Calculated properties

Within DFT-HSE06, Cs2SrMnI2Br4 [I4/mmm] is found to have a highest phonon frequency at q = 0 for the cell used in the calculation of 158.3 cm^-1 and a maximum local spin moment of 4.664 Bohr magnetons. RbKPdBr3Cl [Pm] was studied in DFT-r2SCAN, where its highest phonon frequency at q = 0 for the cell used in the calculation equals 292.8 cm^-1 and its enthalpy of mixing ΔH_mix from the Pmmm end members RbKPdBr4 and RbKPdCl4 equals 0.750 meV/atom. chalcopyrite GaCuTe2 was studied in DFT-HSE06, where its highest phonon frequency at q = 0 for the cell used in the calculation equals 208.5 cm^-1. Within DFT-r2SCAN, CuAgBi2O4 [C2/m] is found to have a highest phonon frequency at q = 0 for the cell used in the calculation of 648.6 cm^-1 and an enthalpy of mixing ΔH_mix from the C2/m end members CuBiO2 and AgBiO2 of -3.286 meV/atom. InSb was studied in DFT-r2SCAN, where its highest phonon frequency at q = 0 for the cell used in the calculation equals 172.4 cm^-1. NbCaNO2 [I4cm] (on the lattice of SrNbNO2) was studied in DFT-HSE06, where its highest phonon frequency at q = 0 for the cell used in the calculation equals 951.5 cm^-1. Within DFT-r2SCAN, RbKCs2O4Cl2 [Cm] is found to have a highest phonon frequency at q = 0 for the cell used in the calculation of 1199 cm^-1 and an enthalpy of mixing ΔH_mix from the Cm end members CsRbO2Cl and CsKO2Cl of 0.684 meV/atom. Within PET-MAD-S 1.6 (machine-learned potential), HgMgTeSe [Pmm2] is found to have a highest phonon frequency at q = 0 for the cell used in the calculation of 269.7 cm^-1 and an enthalpy of mixing ΔH_mix from the P-4m2 end members MgHgTe2 and MgHgSe2 of 14.08 meV/atom. Within DFT-r2SCAN, rock-salt BaS [Fm-3m] is found to have a highest phonon frequency at q = 0 for the cell used in the calculation of 177.3 cm^-1. Within DFT (LDA), PbSrBr4 [P2/m] is found to have a highest phonon frequency at q = 0 for the cell used in the calculation of 172.8 cm^-1.